| formula | symmetry | method | remark | result |
|---|---|---|---|---|
| AsMnSbTi | P3m1 | DFT-PBE | - | conventional cell volume 75.41 Å³; number of formula units Z 1 |
| CdI2-type GeI$_{2}$ | - | rev-vdW-DF2 | - | volume of the unit cell (Z = 1) 106.7 Å³ |
| rutile O$_{2}$Sn | - | DFT-PBEsol | - | volume of the unit cell 73.28 Å³; number of atoms in the cell 6; volume per atom 12.21 Å³ |
| C49 Si$_{2}$Zr | - | r2SCAN+rVV10 | - | unit-cell volume 199.7 Å³; number of formula units Z 4 |
| SrMgF4 | P21 | MS2 | - | unit cell volume 951.8 Å³; number of formula units Z 12 |
| ordered Na$_{0.5}$Li$_{0.5}$BaF$_{3}$ | Fm-3m | DFT-r2SCAN | - | unit-cell volume (40 atoms) 542.8 Å³ |
| β-O$_{7}$V$_{2}$Zn$_{2}$ | - | DFT-HSE06 | - | unit cell volume (Z = 2) 277.4 Å³ |
| La$_{2}$LiMgRh$_{2}$Si$_{4}$ | C222 | DFT-PBEsol | doubtful: it relaxed to a cell whose proportions differ from the given one's by over 8% | cell volume (20 atoms) 358.1 Å³ |
| CoLaNSi | P4/nmm | DFT-r2SCAN | - | volume of the unit cell 120.4 Å³; number of atoms in the cell 8 |
| LaCoAl5 | P4/mmm | DFT-r2SCAN | - | volume of the unit cell (7 atoms) 129.2 Å³ |
| C$_{2}$TaZr | P-3m1 | DFT-r2SCAN | - | unit cell volume 144.2 Å³; number of formula units Z 3 |
| wurtzite MnO | P6$_{3}$mc | DFT-HSE06 | not the ground state | unit cell volume (4 atoms) 54.67 Å³ |
| In3AlAs3P | P4/mmm | PET-OMat-S (machine-learned potential) | - | unit cell volume 176.1 Å³; number of formula units Z 1 |
| P$_{2}$Rh$_{2}$Sr | I4/mmm | DFT-PBE | - | cell volume 186.4 Å³; number of formula units Z 2; volume per atom 18.64 Å³ |
| Al$_{2}$AsS$_{6}$SbSe$_{2}$ | P1 | DFT-HSE06 | - | volume of the conventional unit cell 321.7 Å³; number of formula units Z 1 |
| Fe8Ga | I4/mmm | DFT-r2SCAN | - | cell volume 215.1 Å³; number of formula units Z 2 |
| Ga2 S1 Se1 Te1 | Cc | r2SCAN+rVV10 | - | unit cell volume 526.8 Å³; number of atoms in the cell 20; volume per atom 26.34 Å³ |
| LuScTl2Se4 | P2/m | DFT-PBEsol | - | unit cell volume 207.3 Å³; number of formula units Z 1; volume per atom 25.91 Å³ |
| CrLaNdO$_{4}$ | I4mm | DFT-PBEsol | - | volume of the conventional unit cell (Z = 2) 193.3 Å³ |
| Cu$_{2}$MnNi$_{8}$ | C2/m | PET-OMat-S (machine-learned potential) | - | cell volume (22 atoms) 244.2 Å³ |
| ceria (CeO$_{2}$) | Fm-3m | DFT-r2SCAN | - | cell volume V (12 atoms) 160.8 Å³; volume per atom 13.40 Å³ |
| BaGa$_{2}$Ni$_{2}$ | I4/mmm | PET-OMat-S (machine-learned potential) | - | volume of the unit cell 196.6 Å³; number of formula units Z 2 |
| AlClO | Pmmn | rev-vdW-DF2 | - | volume of the conventional unit cell (Z = 2) 89.55 Å³; volume per atom 14.93 Å³ |
| O$_{6}$Pb$_{2}$SnTi | P4mm | MACE-MPA-0 (machine-learned potential) | - | volume of the conventional unit cell (10 atoms) 138.2 Å³ |